## Hf3Ti2NbCoSb2 (Amm2)
optB88-vdW results
cell volume V (18 atoms): 347.8 Å³
volume per atom: 19.32 Å³

## Mg2AsBr (R-3m)
GGA-PBE results
cell volume V (hexagonal axes, 12 atoms): 280.0 Å³